According to r2SCAN, of the electrons alone, at long wavelengths, tetragonal Sr2Cs3F7 (space group I4/mmm) has a refractive index of 1.470 and a birefringence of 0.008.
As measured, CsCl (Pm-3m) has a refractive index of 1.6418 (at 589 nm). At the r2SCAN with spin-orbit coupling, by independent particles and with the shift to HSE06's gap, at 589 nm level, α-CsCl (space group Pm-3m) (on the r2SCAN+rVV10 structure) shows a refractive index of 1.70 and a birefringence of 0.000.